{"compound": "GdFe3(BO3)4", "space_group": "R32", "method": "r2SCAN0", "elastic constant C33 [GPa]": 231, "elastic constant C44 [GPa]": 56.1, "elastic constant C66 [GPa]": 80.3}
{"compound": "CsZnInCl6", "space_group": "P312", "method": "GGA-PBEsol", "mean electron mass [electron masses]": 0.70}